Computed values

monoclinic Bi3SbSe3 (P21/m)
functional: GGA-PBEsol
cell volume (14 atoms): 438.3 Å³

tetragonal YAu3Ge (P4mm)
functional: AM05
volume of the unit cell (Z = 1): 98.36 Å³
volume per atom: 19.67 Å³

tetragonal HfAg2Au (I4/mmm)
functional: HSE
volume of the conventional unit cell (8 atoms): 144.9 Å³

trigonal W2SSe3 (P-3m1)
functional: r2SCAN+rVV10
volume of the conventional unit cell: 242.7 Å³
number of atoms in the cell: 12

NaGaTeO5 (C2/c)
functional: r²SCAN
cell volume (32 atoms): 396.2 Å³

tetragonal Sc2Zr2FeRuCo2 (I4mm)
functional: BEEF-vdW
unit-cell volume (16 atoms): 257.9 Å³

cubic ZrRuNiGa (F-43m)
functional: r²SCAN
unit cell volume (16 atoms): 236.3 Å³

trigonal B2NP (P3m1)
functional: r²SCAN
unit cell volume (Z = 1): 35.14 Å³

tetragonal Na2AlGaSe4 (I-42m)
functional: vdW-DF-C09
conventional cell volume (16 atoms): 359.1 Å³
volume per atom: 22.44 Å³

chalcopyrite MgSiAs2 (I-42d)
functional: GGA-PBEsol
cell volume V (16 atoms): 374.4 Å³

A15 Ta3Au (Pm-3n)
functional: GGA-PBEsol
unit cell volume: 138.8 Å³
number of formula units Z: 2

trigonal HfO2 (P-3m1)
functional: LDA
cell volume (Z = 1): 39.75 Å³

rhombohedral Ga5NP2As2 (R3m)
functional: PET-OMAD-S (machine-learned potential)
cell volume (hexagonal axes, 30 atoms): 578.1 Å³

Cu
functional: SevenNet-0 (machine-learned potential)
unit-cell volume (4 atoms): 47.15 Å³

cubic Cd3HgSe4 (P-43m)
functional: HSE
volume of the conventional unit cell (8 atoms): 233.2 Å³

monoclinic Hf3Zr2Al2Si2 (P21/c)
functional: r²SCAN
unit cell volume (Z = 2): 341.8 Å³

monoclinic Ga4N2PAs (Pm)
functional: GGA-PBEsol
unit cell volume: 128.5 Å³
number of atoms in the cell: 8

orthorhombic Ag2Ga2SeTe3 (Fmm2)
functional: GGA-PBEsol
unit cell volume (32 atoms): 768.8 Å³

tetragonal CsMg4Bi3 (P4/mmm)
functional: r²SCAN
unit cell volume: 271.4 Å³
number of atoms in the cell: 8

monoclinic TlSO2F (P21/m)
functional: HSE
volume of the conventional unit cell: 203.8 Å³
number of atoms in the cell: 10

hexagonal TaAuZn4 (P6/mmm)
functional: r²SCAN
volume of the unit cell: 90.96 Å³
number of atoms in the cell: 6

orthorhombic LiMgVO4 (Cmcm)
functional: GGA-PBEsol
unit cell volume (Z = 4): 299.5 Å³

orthorhombic Sc2TeS2 (Immm)
functional: HSE06+D3
cell volume (Z = 2): 237.8 Å³

Ba4MgCd3 (Im-3m)
functional: PET-OMat-S (machine-learned potential)
unit cell volume: 633.7 Å³
number of formula units Z: 2
volume per atom: 39.61 Å³